La5Cu2Ga5 (space group No. 12) / DFT-r2SCAN / cell volume (24 atoms) 601.4 Å³
white tin (Sn) / PET-OMat-S (machine-learned potential) / volume of the unit cell (4 atoms) 113.9 Å³
MoCl6 (space group No. 162) / HSE06+D3 / unit-cell volume 190.5 Å³ / number of atoms in the cell 7
PaFeH6 (space group No. 166) / DFT-r2SCAN / cell volume V (hexagonal axes, 24 atoms) 175.7 Å³
VNbC2 (space group No. 187) / DFT-PBE / conventional cell volume 48.11 Å³ / number of atoms in the cell 4 / volume per atom 12.03 Å³
ZrSn4S8Se2 (space group P3m1) / PET-OMat-S+D3(BJ) (machine-learned potential) / cell volume 346.4 Å³ / number of formula units Z 1
CdSb (space group No. 61) / r²SCAN+rVV10 / cell volume V (16 atoms) 461.3 Å³
Ba7Sn9O24 (space group No. 160) / DFT-r2SCAN / conventional cell volume (hexagonal axes) 1691 Å³ / number of atoms in the cell 120
CsSbTe4 (space group P-1) / r²SCAN+rVV10 / unit-cell volume 475.3 Å³ / number of atoms in the cell 12 / volume per atom 39.61 Å³
CuCoNiO4 (space group No. 62) / PBE+U / unit-cell volume (Z = 4) 296.8 Å³
HfTa2Se4 (space group No. 12) / PET-OMat-S (machine-learned potential) / unit cell volume 288.9 Å³ / number of formula units Z 2
LiAgGa2Se4 (space group No. 82) / MACE-MPA-0 (machine-learned potential) / cell volume V 400.2 Å³ / number of atoms in the cell 16
Cr3Si-type Nb3Si / DFT-PBE / volume of the conventional unit cell 133.3 Å³ / number of atoms in the cell 8
In2N (space group P63mc) / DFT-r2SCAN / unit cell volume 103.8 Å³ / number of formula units Z 2 / volume per atom 17.31 Å³
TiWInC (space group P-6m2) / BLYP / cell volume 124.1 Å³ / number of atoms in the cell 8
MgIn2Te4 (space group No. 82) / r²SCANh / conventional cell volume 503.9 Å³ / number of atoms in the cell 14 / volume per atom 35.99 Å³
Cu2ZnTi2Ta2O12 (space group No. 16) / r²SCAN+U / cell volume (Z = 2) 414.6 Å³
Cd4BrCl7 (space group No. 6) / r²SCAN+D3(BJ) / unit cell volume 304.7 Å³ / number of formula units Z 1
Sc3Zn2Ga3 (space group No. 63) / DFT-r2SCAN / cell volume (32 atoms) 575.7 Å³
Ga3SeS2 (space group No. 12) / r²SCAN+rVV10 / volume of the unit cell 543.4 Å³ / number of atoms in the cell 24
InAl3N4 (space group No. 31) / DFT-r2SCAN / unit cell volume (16 atoms) 184.0 Å³ / volume per atom 11.50 Å³
AgAuS (space group No. 11) / DFT-r2SCAN / volume of the unit cell 137.2 Å³ / number of formula units Z 2 / volume per atom 22.86 Å³
AgFe2O4 (space group No. 2) / DFT-r2SCAN / unit cell volume (Z = 2) 179.9 Å³
HfNbCN (space group No. 123) / DFT-PBE / unit-cell volume (4 atoms) 46.21 Å³